Formula  Symmetry  Method  300 K effective density of valence-band states N$_{V}$ [cm^-3]  Energy separation to the next valence band of the same spin [eV]  Energy separation between the spin-up and spin-down valence-band maxima [eV]
PbPuO5  C2/c  DFT-r2SCAN  1.6e+20  0.00  0.03
C$_{10}$H$_{11}$Br$_{2}$CuNO$_{5}$S  P-1, #2  r²SCAN+rVV10  1.7e+20  0.07  0.06
Sr$_{3}$CaMn$_{2}$Ti$_{2}$O$_{12}$  Cmm2, #35  r²SCAN+U  1.7e+20  0.00  0.07
Na$_{6}$NiO$_{4}$  Cc, #9  r²SCAN+U  4.7e+20  0.00  0.37